| Crystal | Theory | Remark | Allen-Feldman thermal conductivity at 300 K [W m-1 K-1] | α(300 K) [mm²/s] |
|---|---|---|---|---|
| amorphous Sb36Ge28Se36 | r²SCAN+rVV10 | a learned potential made the glass; this method failed its lab check; its conductivities tend to be low | 0.163 | 0.119 |
| amorphous Sb₀.₁₆Te₀.₆₄Se₀.₂ | r²SCAN+rVV10 | a learned potential made the glass; this method failed its lab check; its conductivities tend to be low | 0.151 | 0.129 |
| amorphous Bi₀.₆₃Pb₀.₂₄Zn₀.₁₃O₁.₃₁₅ | r²SCAN+rVV10 | a learned potential made the glass; the cells have voids; this method failed its lab check; its conductivities tend to be low | 0.388 | 0.207 |
| amorphous Sb₀.₄₂Se₀.₅₈ | r²SCAN+rVV10 | a learned potential made the glass; this method failed its lab check; its conductivities tend to be low | 0.180 | 0.138 |